Computed values

La2FeRhO6 (R-3, #148)
functional: HSE06+BSE
remark: doubtful
binding energy of the lowest direct exciton: 0.358 eV

MoIr3 (P63/mmc)
functional: PBEsol+SOC
resistivity at 300 K: 16.0 μΩ cm